First-principles data

## lithium hexafluorogermanate (Li₂GeF₆) in P321, no. 150
DFT (r2SCAN) results
remark: signs depend on the cell's orientation
electrooptic constant r11: 0.10 pm/V
electrooptic constant r41: -0.08 pm/V

## GaAs₃O₉ in Cc, no. 9
DFT (r2SCAN) results
remark: signs depend on the cell's orientation
electrooptic constant r23: 1.19 pm/V
electrooptic constant r42: 1.12 pm/V
electrooptic constant r11: 0.91 pm/V
electrooptic constant r33: -0.62 pm/V
electrooptic constant r13: -0.57 pm/V
electrooptic constant r51: -0.36 pm/V

## ordered InAs₀.₂₅P₀.₇₅ in P4̄3m, no. 215
r2SCAN and r2SCAN+rVV10 results
remark: signs depend on the cell's orientation
electrooptic constant r41: 2.65 pm/V

## CaAu₂F₁₂ in C2, no. 5
r2SCAN and r2SCAN+rVV10 results
remark: signs depend on the cell's orientation
electrooptic constant r61: -0.64 pm/V
electrooptic constant r32: -0.61 pm/V
electrooptic constant r43: -0.43 pm/V
electrooptic constant r52: -0.35 pm/V
electrooptic constant r22: 0.26 pm/V
electrooptic constant r12: -0.22 pm/V